double perovskite Sr<sub>2</sub>NiWO<sub>6</sub> (I4/m) was studied in r2SCAN+U+rVV10, where its shear modulus G equals 64 GPa and its Young's modulus equals 170 GPa.
C12H14FeN4O6 (P-1) was studied in r2SCAN+rVV10, where its shear modulus G equals 8.6 GPa, its Young's modulus equals 22.3 GPa, its Poisson's coefficient ν equals 0.29, its density equals 1.79 g/cm³, its bulk modulus −V(∂P/∂V) equals 13.9 GPa and its Ranganathan–Ostoja-Starzewski anisotropy index equals 7.2.